formula & symmetry & system & observed & functional & remark & result \\
\hline
palladium sulfide (Pd$_2$S) & No. 18 & - & - & r2SCAN+rVV10 & - & density 8.15 g/cm³; energy above competing phases 45 meV/atom; cohesive energy 4.29 eV/atom; states at Fermi level 0.30 per eV per atom \\
ordered Rb$_{0.5}$K$_{0.5}$Si & No. 142 & - & - & r2SCAN & - & density 2.34 g/cm³; energy above competing phases 18 meV/atom; cohesive energy 2.85 eV/atom \\
Ca2Sb & I4/mmm & - & Ca2Sb (I4mm): density 3.65 g/cm³ (single crystal) & r2SCAN & - & density 3.54 g/cm³; cohesive energy 3.30 eV/atom \\
barium yttrium gallium sulfide (BaYGaS$_4$) & No. 11 & - & - & r2SCAN+rVV10 & elastically unstable & density 4.11 g/cm³ \\
boron arsenide & No. 186 & - & BAs (F-43m): density 5.22 g/cm³ & r2SCAN & - & density 5.21 g/cm³; energy above competing phases 22 meV/atom; cohesive energy 4.63 eV/atom \\
silica & No. 152 & - & density 2.65 g/cm³ (α-quartz (low quartz)), cohesive energy 6.41 eV per atom (α-quartz) & r2SCAN+rVV10 & - & density 2.71 g/cm³; cohesive energy 6.56 eV/atom \\
Ba-Rh-Pb compound BaRhPb & No. 62 & - & - & r2SCAN+rVV10 & - & density 9.45 g/cm³; energy above competing phases 88 meV/atom; cohesive energy 4.16 eV/atom; states at Fermi level 0.79 per eV per atom \\
YNiC & P42/mmc & - & - & r2SCAN & - & density 5.85 g/cm³; energy above competing phases -36 meV/atom; cohesive energy 5.94 eV/atom; states at Fermi level 0.36 per eV per atom \\
barium palladium silicide (BaPd$_2$Si$_2$) & No. 129 & - & - & r2SCAN & - & density 6.43 g/cm³; cohesive energy 4.57 eV/atom; states at Fermi level 0.455 per eV per atom \\
iron germanium sulfide & No. 121 & - & - & PBEsol & - & density 3.926 g/cm³; mean distance to the nearest neighbour 2.205 Å; lattice constant a 5.073 Å; lattice constant c 10.28 Å; mean distance from the Fe site to its 4 nearest neighbours 2.191 Å \\
bismuth tantalum oxide (Bi$_7$Ta$_3$O$_{18}$) & No. 1 & - & Bi7Ta3O18 (phase not stated): density 9.395 g/cm³ (from XRD lattice parameters) & r2SCAN & - & density 9.28 g/cm³; energy above competing phases 2 meV/atom; cohesive energy 5.27 eV/atom \\
potassium yttrium rhodium telluride (K$_3$YRh$_2$Te$_6$) & No. 12 & - & - & r2SCAN+rVV10 & - & density 5.41 g/cm³; energy above competing phases 100 meV/atom; cohesive energy 3.75 eV/atom \\
Sr2Mn2P2NH & Cmcm & - & - & r2SCAN & - & density 4.08 g/cm³; energy above competing phases 103 meV/atom; cohesive energy 3.85 eV/atom \\
lanthanum dititanate & No. 36 & - & La2Ti2O7 (P21): density 5.6 g/cm³ & r2SCAN & - & density 5.78 g/cm³; energy above competing phases 7 meV/atom; cohesive energy 7.01 eV/atom \\
Hf-Fe-Cu compound Hf$_5$Fe$_2$Cu & No. 123 & - & - & r2SCAN & - & density 12.57 g/cm³; energy above competing phases 77 meV/atom; cohesive energy 5.71 eV/atom; states at Fermi level 0.75 per eV per atom \\
titanium iron antimonide (Ti$_4$FeSb$_2$) & No. 140 & - & - & r2SCAN & - & density 6.26 g/cm³; energy above competing phases 33 meV/atom; cohesive energy 4.53 eV/atom; states at Fermi level 0.56 per eV per atom \\
Cu4Si3 & R-3m & - & - & r2SCAN & - & density 5.57 g/cm³; energy above competing phases 65 meV/atom; cohesive energy 4.22 eV/atom; states at Fermi level 0.20 per eV per atom \\
glassy Ge$_7$Sb$_{31}$Se$_{12}$S$_{50}$ (at.%) & - & - & - & r2SCAN+rVV10 & a learned potential made the glass & density 3.99 g/cm³ \\
α-B2O3 & P3121 & - & density 2.56 g/cm³ (B2O3-I (hexagonal)), cohesive energy 6.4718 eV per atom (hexagonal, 0 K) & r2SCAN & - & density 2.53 g/cm³; energy above competing phases -1553 meV/atom; cohesive energy 6.72 eV/atom \\
Nb5Cr & P4/mmm & - & - & r2SCAN & - & density 8.450 g/cm³; mean distance to the nearest neighbour 2.771 Å; lattice constant a 3.214 Å; lattice constant c 9.825 Å; mean distance from the Nb site to its first shell of neighbours 2.971 Å \\
barium tantalum oxide (Ba$_2$TaO$_5$) & No. 1 & - & - & r2SCAN & - & density 6.82 g/cm³; energy above competing phases 74 meV/atom; cohesive energy 6.27 eV/atom \\
amorphous Fe45B29W14Mn12 & - & - & - & r2SCAN & a learned potential made the glass & density 9.411 g/cm³; mean coordination 11.841; mean bond length 2.472 Å; formation energy 0.047 eV/atom \\
Th$_5$As$_4$Se & No. 87 & - & - & PBEsol & - & density 9.80 g/cm³; energy above competing phases 1 meV/atom; states at Fermi level 0.62 per eV per atom \\
yttrium platinum germanide (YPt$_3$Ge) & No. 99 & - & - & r2SCAN+rVV10 & - & density 13.50 g/cm³; energy above competing phases 11 meV/atom; cohesive energy 6.32 eV/atom; states at Fermi level 0.42 per eV per atom \\
ScNbCo4 & F-43m & +2% biaxial strain in the (110) plane & - & r2SCAN & - & density 7.993 g/cm³; mean distance to the nearest neighbour 2.492 Å; shortest distance from Nb to its first shell of neighbours 2.761 Å; longest distance from Nb to its first shell of neighbours 2.951 Å; strain normal to the (110) plane -1.557 % \\
amorphous Ag19Se81 & - & - & - & r2SCAN+rVV10 & a learned potential made the glass & density 5.34 g/cm³ \\
Cr2B & Fddd & - & density 6.53 g/cm³ (orthorhombic, calculated from lattice constants) & r2SCAN & - & density 6.74 g/cm³; energy above competing phases 58 meV/atom; cohesive energy 4.61 eV/atom; states at Fermi level 0.45 per eV per atom \\
PtO2 & Pbcn & - & PtO2 (P-3m1): density 10.2 g/cm³ & r2SCAN & - & density 11.72 g/cm³; cohesive energy 4.38 eV/atom \\
Sc2Hf2C3Cl2 & P-3m1 & - & - & r2SCAN & - & density 6.52 g/cm³; energy above competing phases 19 meV/atom; cohesive energy 6.61 eV/atom; states at Fermi level 0.12 per eV per atom \\
gold hafnium telluride (Au$_3$HfTe$_4$) & No. 12 & - & - & r2SCAN & - & density 8.80 g/cm³; energy above competing phases 141 meV/atom; cohesive energy 3.50 eV/atom; states at Fermi level 0.27 per eV per atom \\
Ca5B3N6 & Im-3m & - & - & r2SCAN+rVV10 & - & density 2.68 g/cm³; energy above competing phases 36 meV/atom; cohesive energy 5.51 eV/atom; states at Fermi level 0.37 per eV per atom \\
GdAl35N36 & P3m1 & - & - & r2SCAN & - & density 3.49 g/cm³; energy above competing phases 34 meV/atom; cohesive energy 5.80 eV/atom \\